{"compound": "Bi2MgS4", "space_group": "C2/m", "system": "holes", "method": "r2SCAN+SOC", "Seebeck coefficient at 300 K (doping 1e+18 per cm³) [μV/K]": 584, "Seebeck coefficient at 300 K (doping 1e+19 per cm³) [μV/K]": 387, "Seebeck coefficient at 300 K (doping 1e+20 per cm³) [μV/K]": 198, "Seebeck coefficient at 300 K (doping 1e+21 per cm³) [μV/K]": 50}